First-principles data

r2SCAN+rVV10 gives Ba3Zn2Bi4 (C2/m) a mean Bader charge (Ba) of 1.26 e, a mean Bader charge (Zn) of 0.11 e and a mean Bader charge (Bi) of -1.00 e.

r2SCAN predicts that FrSeO2F (P2_1/m) has a mean Bader charge (Fr) of 0.93 e, a mean Bader charge (Se) of 2.05 e, a mean Bader charge (O) of -1.14 e and a mean Bader charge (F) of -0.70 e.

r2SCAN predicts that MgPd2Zn (P4/mmm) has a mean Bader charge (Mg) of 1.58 e, a mean Bader charge (Pd) of -1.02 e and a mean Bader charge (Zn) of 0.45 e.

r2SCAN+rVV10 gives C8H10Br3Cu2NO2 (P-1) a mean Bader charge (N) of -1.34 e, a mean Bader charge (H) of 0.11 e, a mean Bader charge (Cu) of 0.48 e, a mean Bader charge (C) of 0.42 e, a mean Bader charge (O) of -1.19 e and a mean Bader charge (Br) of -0.57 e.

r2SCAN predicts that IrPd3Pt4 (I4/mmm) has a mean Bader charge (Ir) of 0.13 e, a mean Bader charge (Pd) of 0.13 e and a mean Bader charge (Pt) of -0.13 e.

r2SCAN gives kappa-Zr9Mo4Ni a mean Bader charge (Zr) of 0.83 e, a mean Bader charge (Mo) of -1.31 e and a mean Bader charge (Ni) of -2.20 e.

r2SCAN gives MgRhPdGe (F-43m) a mean Bader charge (Mg) of 1.62 e, a mean Bader charge (Rh) of -0.95 e, a mean Bader charge (Pd) of -0.78 e and a mean Bader charge (Ge) of 0.11 e.

r2SCAN predicts that La2CuAu3Ga4 (P-4m2) has a mean Bader charge (La) of 1.63 e, a mean Bader charge (Cu) of -0.31 e, a mean Bader charge (Au) of -1.26 e and a mean Bader charge (Ga) of 0.21 e.

r2SCAN+rVV10 gives Cs3Au2I7 (I4/mmm) a mean Bader charge (Cs) of 0.83 e, a mean Bader charge (Au) of 0.11 e and a mean Bader charge (I) of -0.39 e.

r2SCAN predicts that TlPrMo2O8 (Pbcn) has a mean Bader charge (Tl) of 0.88 e, a mean Bader charge (Pr) of 2.34 e, a mean Bader charge (Mo) of 2.73 e and a mean Bader charge (O) of -1.08 e.

r2SCAN predicts that PrB2O4Cl (P-1) has a mean Bader charge (Pr) of 2.32 e, a mean Bader charge (B) of 2.43 e, a mean Bader charge (O) of -1.61 e and a mean Bader charge (Cl) of -0.76 e.

r2SCAN gives CrMn6Al5 (Cmmm) a mean Bader charge (Cr) of 0.16 e, a mean Bader charge (Mn) of -0.49 e and a mean Bader charge (Al) of 0.56 e.

r2SCAN+rVV10 gives Ba2MnSnTe5 (Cmc21) a mean Bader charge (Ba) of 1.40 e, a mean Bader charge (Mn) of 1.00 e, a mean Bader charge (Sn) of 0.77 e and a mean Bader charge (Te) of -0.91 e.

r2SCAN+U gives Sr2Cu(OH)6 (P2_1/c) a mean Bader charge (Sr) of 1.66 e, a mean Bader charge (Cu) of 1.18 e, a mean Bader charge (O) of -1.32 e and a mean Bader charge (H) of 0.57 e.

r2SCAN+U+rVV10 predicts that CsTiBr4 (C2/c) has a mean Bader charge (Cs) of 0.87 e, a mean Bader charge (Ti) of 1.79 e and a mean Bader charge (Br) of -0.67 e.

r2SCAN gives Na2PdH6 (Fm-3m) a mean Bader charge (Na) of 0.87 e, a mean Bader charge (Pd) of 0.07 e and a mean Bader charge (H) of -0.30 e.

r2SCAN gives Ca2PdAl12 (P4/nbm) a mean Bader charge (Ca) of 1.34 e.

r2SCAN predicts that Ba2Pd8P (Amm2) has a mean Bader charge (Ba) of 1.29 e, a mean Bader charge (Pd) of -0.31 e and a mean Bader charge (P) of -0.14 e.

r2SCAN gives La2MgNi16 (R3m) a mean Bader charge (La) of 1.46 e, a mean Bader charge (Mg) of 1.59 e and a mean Bader charge (Ni) of -0.28 e.

r2SCAN predicts that Ba4Pt2Ag5 (P2/m) has a mean Bader charge (Ba) of 1.27 e, a mean Bader charge (Pt) of -1.12 e and a mean Bader charge (Ag) of -0.57 e.

r2SCAN gives LaGdCu2O2Te2 (P4mm) a mean Bader charge (La) of 2.00 e, a mean Bader charge (Gd) of 2.05 e, a mean Bader charge (Cu) of 0.23 e, a mean Bader charge (O) of -1.37 e and a mean Bader charge (Te) of -0.89 e.

r2SCAN predicts that Pd5AuAl6 (Cmmm) has a mean Bader charge (Pd) of -1.76 e, a mean Bader charge (Au) of -2.07 e and a mean Bader charge (Al) of 1.82 e.

r2SCAN+rVV10 gives Rb2UOS3 (Immm) a mean Bader charge (Rb) of 0.82 e, a mean Bader charge (U) of 2.46 e, a mean Bader charge (O) of -1.08 e and a mean Bader charge (S) of -1.00 e.

r2SCAN gives ScCo5Al4 (P4/mmm) a mean Bader charge (Sc) of 1.40 e, a mean Bader charge (Co) of -1.82 e and a mean Bader charge (Al) of 1.92 e.